HSE06 + spin-orbit coupling gives AlAs/In0.125Al0.875P on GaAs(110) a band offset CBM(In0.125Al0.875P) − CBM(AlAs) of -0.189 eV, a band offset VBM(AlAs) − VBM(In0.125Al0.875P) of 0.309 eV, a computed band gap of AlAs of 1.969 eV and a computed band gap of In0.125Al0.875P of 2.090 eV.